With r2SCAN meta-GGA, we obtain for Bi1 Ca3 Ga6 Sb2 (C2/m) a volume of the conventional unit cell of 565.4 Å³, a number of formula units Z of 2 and a volume per atom of 23.56 Å³.
With rVV10, we obtain for Fe1 In2 Rh4 Zn1 (P4/mmm) a volume of the conventional unit cell (Z = 1) of 125.0 Å³.
Calculations on Hg1 Se1 (I4/mmm) with DFT-LDA yield a volume of the conventional unit cell (Z = 4) of 179.0 Å³.
Calculations on C6 Cu3 Li1 Na2 (R32) with r2SCAN meta-GGA yield a volume of the conventional unit cell (hexagonal axes, 36 atoms) of 659.2 Å³ and a volume per atom of 18.31 Å³.
Calculations on TiGeSi2N4O2 (P1) with SevenNet-0 (machine-learned potential) yield a volume of the conventional unit cell of 135.6 Å³ and a number of atoms in the cell of 10.
Calculations on LaAuCdCu (F-43m) with DFT (PBE) yield a volume of the conventional unit cell of 354.0 Å³ and a number of formula units Z of 4.
With r2SCAN meta-GGA, we obtain for Co4 Mn1 P1 (R3m) a volume of the conventional unit cell (hexagonal axes, 18 atoms) of 205.9 Å³.
With GAM, we obtain for Ge1 Hf3 Nb3 Si2 (P-62m) a volume of the conventional unit cell (9 atoms) of 156.1 Å³.
With r2SCAN meta-GGA, we obtain for Na1 Pt2 Ra2 (R-3m) a volume of the conventional unit cell (hexagonal axes) of 581.7 Å³ and a number of formula units Z of 3.
Calculations on Se5 Ta1 (Cmcm) with rev-vdW-DF2 yield a volume of the conventional unit cell of 593.8 Å³ and a number of formula units Z of 4.
Calculations on Ba1 Hf1 O7 V2 (Imma) with r2SCAN meta-GGA yield a volume of the conventional unit cell (44 atoms) of 535.1 Å³.
With DFT-LDA, we obtain for Mo2 Te6 Ti1 (R-3) a volume of the conventional unit cell (hexagonal axes) of 665.5 Å³, a number of formula units Z of 3 and a volume per atom of 24.65 Å³.
With SCAN+rVV10, we obtain for Pt1 Rh1 Sc1 Zn1 (I-4m2) a volume of the conventional unit cell (Z = 2) of 118.8 Å³ and a volume per atom of 14.85 Å³.
With TM, we obtain for Ga2 Se4 Zn1 (P-42m) a volume of the conventional unit cell (Z = 1) of 164.0 Å³.
Calculations on Ge2 Na2 Se6 Zn1 (I4/mcm) with vdW-DF2 yield a volume of the conventional unit cell of 1287 Å³ and a number of formula units Z of 4.
Calculations on fluorite CaF2 with r2SCAN meta-GGA yield a volume of the conventional unit cell of 160.0 Å³, a number of formula units Z of 4 and a volume per atom of 13.34 Å³.
Calculations on Ca1 O4 S1 (I41/amd) with DFT-LDA yield a volume of the conventional unit cell (24 atoms) of 283.0 Å³ and a volume per atom of 11.79 Å³.
With r2SCAN meta-GGA, we obtain for Hf1 O5 Zn3 (P21/c) a volume of the conventional unit cell of 831.6 Å³ and a number of formula units Z of 8.
With SevenNet-l3i5 (machine-learned potential), we obtain for SrAg2ZrTe4 (Cmm2) a volume of the conventional unit cell of 533.8 Å³ and a number of atoms in the cell of 16.
Calculations on F6 Ni1 Sr1 (R-3m) with r²SCAN+rVV10 yield a volume of the conventional unit cell (hexagonal axes, 24 atoms) of 283.9 Å³.
With r2SCAN meta-GGA, we obtain for N1 Ti2 Zr2 (P4/mmm) a volume of the conventional unit cell (Z = 1) of 82.00 Å³.
Calculations on θ-Al2O3 (C2/m) with PET-OMat-S (machine-learned potential) yield a volume of the conventional unit cell of 193.0 Å³, a number of atoms in the cell of 20 and a volume per atom of 9.648 Å³.
With r2SCAN meta-GGA, we obtain for Cd3 Tm1 (Cmcm) a volume of the conventional unit cell (16 atoms) of 362.2 Å³ and a volume per atom of 22.64 Å³.
With PET-OMAD-S (machine-learned potential), we obtain for Ag2 Pt1 (Cmcm) a volume of the conventional unit cell of 192.1 Å³ and a number of formula units Z of 4.